Sr₃Ti₂VO₉(110) surface (C2/m, no. 12) (a half-occupied layer of O termination above SrTiO) was studied in r2SCAN+U, where its mean surface energy equals 1.19 J/m² and its mean tensile surface stress averaged over directions equals -0.1 N/m.
Within DFT (r2SCAN), LaIrPdSn2 (P4/nmm) is found to have an electrons per atom (filled shells, La 5d) of 2.0, a band centre from the Fermi level (filled shells, La 5d) of -2.46 eV, an electrons per atom (filled shells, La 4f) of 0.2, a band centre from the Fermi level (filled shells, La 4f) of -1.83 eV, an electrons per atom (filled shells, Ir 5d) of 8.1 and a band centre from the Fermi level (filled shells, Ir 5d) of -2.72 eV.